First-principles data

Task: estimate the HSE result for orthorhombic strontium iridium oxide (SrIrO$_{4}$) [#36].
Answer: calculated band gap 1.38 eV

Q: What does HSE give for monoclinic lithium silver protactinium sulfide (LiAg$_{2}$PaS$_{4}$) [#10]?
A: The calculated band gap is 1.55 eV.

Task: estimate the HSE result for tetragonal cesium hafnium nitride (CsHf$_{2}$N$_{3}$) [#139].
Answer: calculated band gap 2.00 eV

Task: estimate the HSE result for cubic CTe [#198].
Answer: calculated band gap 0.00 eV

Q: What does HSE give for rhombohedral intermetallic Zr$_{2}$Ni$_{3}$Sn$_{2}$ [#160]?
A: The calculated band gap is 0.00 eV.

Task: estimate the DD-RSH-CAM result for tetragonal gold gallium selenide (AuGaSe$_{2}$) [#84].
Answer: calculated band gap 3.91 eV

Q: What does r²SCAN give for double perovskite BaYCo$_{2}$O$_{5}$ [#51]?
A: The calculated band gap is 0.24 eV.

Q: What does HSE give for monoclinic CrP$_{2}$O$_{6}$ [#15]?
A: The calculated band gap is 4.22 eV.